Computed values

1. HgGa$_{4}$P$_{4}$Se (R3m): hybrid DFT (HSE06) cell volume V (hexagonal axes) 654.4 Å³, number of atoms in the cell 30
2. FeCo$_{3}$N$_{4}$ (P$\bar{4}$3m): DFT (r2SCAN) volume of the unit cell 74.97 Å³, number of atoms in the cell 8, volume per atom 9.371 Å³
3. Y$_{2}$Pt$_{4}$InGe$_{3}$ (P$\bar{4}$m2): DFT (r2SCAN) conventional cell volume 190.2 Å³, number of atoms in the cell 10, volume per atom 19.02 Å³
4. WSTe (P$\bar{6}$m2): r²SCAN+rVV10 cell volume (Z = 2) 129.1 Å³
5. La$_{4}$AuAg$_{2}$Ga (R$\bar{3}$m): PET-OMAD-S (machine-learned potential) cell volume V (hexagonal axes, 24 atoms) 627.5 Å³
6. Zr5Te6 (P-3m1): r²SCAN+rVV10 unit-cell volume (33 atoms) 852.1 Å³
7. Hf$_{3}$Se$_{5}$ (P31m): vdW-DF-cx unit-cell volume (Z = 1) 209.8 Å³, volume per atom 26.23 Å³
8. ZrTaSi$_{2}$ (Pmm2): PET-OMAD-S (machine-learned potential) (remark: doubtful: it relaxed to a cell whose proportions differ from the given one's by over 8%) volume of the unit cell (4 atoms) 67.30 Å³
9. Rb2Zn3S4 (Ibam): DFT (PBE) unit cell volume (36 atoms) 897.5 Å³
10. RhAsP (P2$_{1}$/c): DFT (PBEsol) unit cell volume 192.6 Å³, number of atoms in the cell 12, volume per atom 16.05 Å³
11. Pd$_{3}$PtGe$_{2}$V$_{2}$ (Pm): DFT (PBEsol) unit cell volume (Z = 1) 114.5 Å³
12. FeNiSb (P$\bar{6}$2m): MS-PBEl (remark: not the ground state) conventional cell volume 135.5 Å³, number of formula units Z 3
13. Pb(PF6)F (P-1): DFT (LDA) unit cell volume (18 atoms) 209.5 Å³
14. B$_{2}$P$_{2}$O$_{7}$F$_{2}$ (P1): DFT (r2SCAN) unit cell volume 150.4 Å³, number of formula units Z 1, volume per atom 11.57 Å³
15. wurtzite-derived Mg$_{2}$SbN$_{3}$: DFT (PBEsol) unit cell volume (24 atoms) 324.8 Å³, volume per atom 13.54 Å³
16. PdPtS$_{2}$ (P$\bar{3}$m1): DFT (PBE) unit cell volume 67.40 Å³, number of formula units Z 1
17. Cu$_{5}$Zn$_{2}$Al (I4/mmm): r²SCAN+SOC unit-cell volume (Z = 2) 196.0 Å³
18. MgZrO3 (I4/mcm): PET-OMat-S+D3(BJ) (machine-learned potential) volume of the unit cell (20 atoms) 249.4 Å³
19. MoSCl (F$\bar{4}$3m): HSE06+D3 volume of the unit cell (Z = 16) 867.4 Å³
20. MgCdHgZnSe$_{4}$ (Pm): hybrid DFT (HSE06) conventional cell volume 215.1 Å³, number of formula units Z 1, volume per atom 26.89 Å³
21. rhombohedral ordered In0.5Ga0.5AlO3 (R3): DFT (PBEsol) conventional cell volume (hexagonal axes) 291.3 Å³, number of atoms in the cell 30, volume per atom 9.711 Å³
22. AgBiSF$_{2}$ (Cmcm): PET-MAD-S 1.6 (machine-learned potential) cell volume (Z = 4) 390.8 Å³
23. Na$_{3}$RbAg$_{2}$Bi$_{2}$ (Pm): BLYP cell volume 266.1 Å³, number of formula units Z 1
24. AuGa$_{2}$ (Fm$\bar{3}$m): DFT (r2SCAN) volume of the conventional unit cell (Z = 4) 226.9 Å³, volume per atom 18.91 Å³
25. ZrNiIrAl (F$\bar{4}$3m): DFT (r2SCAN) unit cell volume (Z = 4) 241.9 Å³
26. NaSn$_{2}$Cl$_{5}$ (Pnnm): r²SCAN+rVV10 unit-cell volume 834.6 Å³, number of formula units Z 4
27. BaCuNiP$_{4}$ (I$\bar{4}$m2): SOGGA unit cell volume 244.9 Å³, number of formula units Z 2, volume per atom 17.49 Å³
28. CSi$_{5}$ (Imm2): DFT (PBEsol) unit cell volume (12 atoms) 194.5 Å³
29. PbGe3 (P3m1): DFT (PBE) cell volume V (4 atoms) 113.1 Å³
30. NiZnGeO$_{4}$ (Pnma): PBE+U unit cell volume 316.1 Å³, number of formula units Z 4, volume per atom 11.29 Å³
31. Sn$_{3}$GeS$_{8}$ (P1): PBEsol+D3(BJ) (remark: doubtful: it relaxed to a cell whose proportions differ from the given one's by over 8%) unit cell volume 283.0 Å³, number of formula units Z 1
32. Y$_{6}$RuZn$_{5}$ (Cmmm): DFT (r2SCAN) volume of the unit cell (Z = 2) 528.5 Å³